Simulation summary

With r2SCAN, we obtain for SrMgIn3 [I-4m2] a volume of the conventional unit cell (10 atoms) of 279.2 Å³.
Calculations on orthorhombic Pt$_4$Ni$_2$Pd$_3$ [Immm, #71] with r2SCAN yield a volume of the conventional unit cell (Z = 2) of 258.2 Å³.
Calculations on IrPt2CoAl4 [Cmmm] with SG4 yield a volume of the conventional unit cell (Z = 2) of 213.7 Å³.
Calculations on La2MnNiO6 [Fm-3m] with PBEsol yield a volume of the conventional unit cell of 444.7 Å³ and a number of formula units Z of 4.
Calculations on rock-salt potassium bromide with SCAN yield a volume of the conventional unit cell of 284.5 Å³, a number of atoms in the cell of 8 and a volume per atom of 35.56 Å³.
Calculations on CdNi2AuN [P4/mmm] with AM05 yield a volume of the conventional unit cell of 64.26 Å³, a number of atoms in the cell of 5 and a volume per atom of 12.85 Å³.
With r²SCAN+rVV10, we obtain for monoclinic Zr$_4$S$_5$Se$_3$ [Pm, #6] a volume of the conventional unit cell of 288.0 Å³ and a number of formula units Z of 1.
Calculations on cubic TaMnRu$_2$ [Fm$\bar{3}$m, #225] with r2SCAN yield a volume of the conventional unit cell of 236.0 Å³, a number of atoms in the cell of 16 and a volume per atom of 14.75 Å³.
Calculations on trigonal Cd$_2$SeTe [P3m1, #156] with Stillinger-Weber (force field) yield a volume of the conventional unit cell of 122.9 Å³, a number of formula units Z of 1 and a volume per atom of 30.73 Å³.
With HISS, we obtain for orthorhombic BeHg$_2$TeSe$_2$ [Cmc2$_1$, #36] a volume of the conventional unit cell of 623.7 Å³, a number of formula units Z of 4 and a volume per atom of 25.99 Å³.
Calculations on trigonal Al$_2$CS [P3m1, #156] with PET-OMAD-S (machine-learned potential) yield a volume of the conventional unit cell of 61.41 Å³, a number of formula units Z of 1 and a volume per atom of 15.35 Å³.
With rev-vdW-DF2, we obtain for cubic Li$_2$AgAl [F$\bar{4}$3m, #216] a volume of the conventional unit cell (Z = 4) of 251.5 Å³ and a volume per atom of 15.72 Å³.
With r2SCAN, we obtain for tetragonal Ba$_2$AgIn$_4$Al$_3$ [P$\bar{4}$m2, #115] a volume of the conventional unit cell (Z = 1) of 266.6 Å³.
Calculations on hexagonal CoIn [P6/mmm, #191] with PET-OMat-S (machine-learned potential) yield a volume of the conventional unit cell (6 atoms) of 105.8 Å³.
With r2SCAN, we obtain for rhombohedral Mg$_3$Zn$_2$Se$_2$Te$_3$ [R3m, #160] a volume of the conventional unit cell (hexagonal axes, 30 atoms) of 865.5 Å³ and a volume per atom of 28.85 Å³.
With PBEsol, we obtain for orthorhombic Ga$_4$AlP$_4$As [Imm2, #44] a volume of the conventional unit cell of 412.8 Å³, a number of formula units Z of 2 and a volume per atom of 20.64 Å³.